{"compound": "MnCd7As16", "space_group": "C2", "system": "close pair", "method": "PET-OMat-S (machine-learned potential)", "E(pair) − E(isolated defects) [eV]": -0.048}
{"compound": "Ta7MoSi4", "space_group": "C2", "system": "middle pair", "method": "HSE12s", "remark": "doubtful: it includes the strain energy of another functional's geometry", "E(pair) − E(isolated defects) [eV]": -0.088}
{"compound": "Pd8TaIn7", "space_group": "Fd-3m", "system": "far pair", "method": "PET-MAD-S 1.6 (machine-learned potential)", "E(pair) − E(isolated defects) [eV]": 0.684}
{"compound": "Nb9Ni2Pt16", "space_group": "C2/m", "system": "far pair", "method": "AM05", "remark": "doubtful: it includes the strain energy of another functional's geometry", "E(pair) − E(isolated defects) [eV]": -0.006}
{"compound": "Li5PbNb2O8", "space_group": "P2", "system": "far pair", "method": "hybrid DFT (HSE06)", "remark": "doubtful: it includes the strain energy of another functional's geometry", "E(pair) − E(isolated defects) [eV]": -0.482}
{"compound": "Hg6Zn3TeS5Se3", "space_group": "Cm", "system": "far pair", "method": "r2SCAN+rVV10", "remark": "doubtful: the reference from which the result counts may be unsound", "E(pair) − E(isolated defects) [eV]": -0.162}
{"compound": "MgZn3Sn2SO7", "space_group": "Cm", "system": "close pair", "method": "PET-MAD-S 1.6 (machine-learned potential)", "remark": "doubtful: the cells may differ in a second way, such as a distortion that only some of them made, so their differences needn't come from the stated change", "E(pair) − E(isolated defects) [eV]": -0.168}